r²SCAN+rVV10 run on C₁₆H₁₇N₅O₂ in Cc, no. 9 finished: m_e* along b = 5.9 m0, conduction-band effective mass at 8° from the a axis = 8.4 m0, m_e* at 8° from the ab-plane normal = 16 m0
r²SCAN+rVV10 run on Sc₅Se₈ in C2/m, no. 12, (312̄) slab, top layer Se, then Se and Sc finished: out-of-plane displacement of outer selenium atoms (positive away from the slab centre) = 0.15 Å